r²SCAN run on Fe5Rh8Si3 (Pm-3m) (remark: the magnetic order is undecided) finished: magnetic moment per formula unit = 21.32 μB
r2SCAN+U run on Cs3MnO2(SeO3) (P-1) finished: magnetic moment per formula unit = 0.00 μB
r²SCAN run on K2Be2Ir2O9 (P-3m1) finished: magnetic moment per formula unit = 0.00 μB
GGA-PBEsol run on Sc2Rh5B2Te (P4/mbm) finished: magnetic moment per formula unit = 0.00 μB
GGA-PBEsol run on BaCo2Cu (Cm) (remark: another spin order may be lower) finished: magnetic moment per formula unit = 2.00 μB
GGA-PBE run on MnCo2B (Fm-3m) finished: magnetic moment per formula unit = 4.02 μB
r2SCAN+U run on Fe7RuO12 (P1) finished: magnetic moment per formula unit = 4.0 μB
optB88-vdW run on V4AlTe8 (F-43m) finished: magnetic moment per formula unit = 5.16 μB
r²SCAN run on Ce2Co15Al2 (R-3m) finished: magnetic moment per formula unit = 21.70 μB
r2SCAN+U run on Ba3NiO4 (R-3) finished: magnetic moment per formula unit = 0.00 μB
LDA run on Fe5Zn (Cmmm) finished: magnetic moment per formula unit = 10.45 μB
r2SCAN+rVV10 run on Tl2Ag2SnS4 (Ibam) finished: magnetic moment per formula unit = 0.00 μB
r2SCAN+rVV10 run on CrVSe4 (P-6m2) finished: magnetic moment per formula unit = 1.00 μB
r²SCAN run on KAsP2O7 (C2) finished: magnetic moment per formula unit = 0.00 μB
r2SCAN+rVV10 run on Sb2SiTe5 (P1) finished: magnetic moment per formula unit = 0.00 μB
rev-vdW-DF2 run on SiS2 (P21/c) finished: magnetic moment per formula unit = 0.00 μB
r²SCAN run on Ra3PdNH3 (P63/m) finished: magnetic moment per formula unit = 0.00 μB
HSE06 run on Ga2GeO5 (Pbam) finished: magnetic moment per formula unit = 0.00 μB
r2SCAN+U run on ZnCr2SnO6 (R3) finished: magnetic moment per formula unit = 6.0 μB
GGA-PBEsol run on Ca3MnReO7 (I4mm) (remark: doubtful; another spin order may be lower) finished: magnetic moment per formula unit = 2.94 μB
r²SCAN run on Sc3Zr3In2 (Pmmm) finished: magnetic moment per formula unit = 0.00 μB
LDA run on MnHfSb2 (P-3m1) finished: magnetic moment per formula unit = 3.72 μB
HSE06 run on Pb2TiFeO6 (P4/mmm) (remark: another spin order may be lower) finished: magnetic moment per formula unit = 4.04 μB
r²SCAN run on NaLaTa2O7 (I-4m2) finished: magnetic moment per formula unit = 0.00 μB
GGA-PBEsol run on HfOsAs (P-62m) finished: magnetic moment per formula unit = 0.00 μB
r2SCAN+rVV10 run on BaAuSnSb (Cmcm) finished: magnetic moment per formula unit = 0.00 μB
HSEsol run on CaGe3Se4 (Pm) finished: magnetic moment per formula unit = 0.00 μB
r²SCAN run on Zr5Ge3Te (Cmcm) finished: magnetic moment per formula unit = 0.00 μB
HSE06 run on cubic perovskite SrFeO3 (Pm-3m) finished: magnetic moment per formula unit = 4.0 μB
r2SCAN+U+rVV10 run on AlMoSCl4 (P4/n) finished: magnetic moment per formula unit = 0.00 μB
r²SCAN run on LaB3N4 (P-62c) finished: magnetic moment per formula unit = 0.00 μB
r²SCAN run on RuRh2Pt (I-4m2) finished: magnetic moment per formula unit = 0.00 μB